DFT results

Crystal  Space group  System  Theory  Remark  Result
silver gallium telluride  R3m  at the lattice parameters of AgInTe$_2$  r²SCAN  -  mean NN distance 2.705 angstrom; average nearest-neighbor distance at the 4-coordinate Ga site 2.804 angstrom
lutetium copper silicide LuCuSi  P6$_3$mc  ε$_{biax}$ = +3% in the (0001) plane, all other strains zero  r²SCAN  -  mean NN distance 2.609 angstrom; minimum distance from Si to its nearest neighbors 2.486 angstrom; largest Si–ligand distance in the first coordination shell 2.486 angstrom
Cu2ZnCdGa2S6  P1  +2.4% biaxial strain in the (001) plane, other dimensions held  HSE  -  mean NN distance 2.334 angstrom; minimum distance from Cd to its nearest neighbors 2.500 angstrom; largest Cd–ligand distance in the first coordination shell 2.643 angstrom
zirconium vanadium carbide Zr$_2$VC$_3$  P4/mmm  at the lattice parameters of Ta$_2$VC$_3$  r²SCAN  -  mean NN distance 2.128 angstrom; average nearest-neighbor distance at the 6-coordinate Zr site 2.206 angstrom
Ti$_5$CrRh$_4$ intermetallic  P4/mmm  (101) surface plane, slab thickness = 11.7 Å  r²SCAN  doubtful  mean NN distance 2.567 angstrom; slab thickness between the outermost nuclei 11.60 angstrom; minimum atomic pair distance r$_{min}$ 2.484 angstrom
Ti$_2$NbAl$_5$ intermetallic  I4/mmm  sheared by +2.25% between the [100] and [001] axes  r²SCAN  -  mean NN distance 2.748 angstrom; minimum distance from Al to its nearest neighbors 2.730 angstrom; largest Al–ligand distance in the first coordination shell 2.910 angstrom
CuPtAl$_2$ intermetallic  Pmmm  at the lattice parameters of IrPtAl$_2$  r²SCAN  -  mean NN distance 2.629 angstrom; average nearest-neighbor distance at the 12-coordinate Cu site 2.712 angstrom
BiSbV2O8  P2  +4.5% biaxial strain in the (100) plane, other dimensions held  r²SCAN  -  mean NN distance 1.763 angstrom; minimum distance from V to its nearest neighbors 1.675 angstrom; largest V–ligand distance in the first coordination shell 1.755 angstrom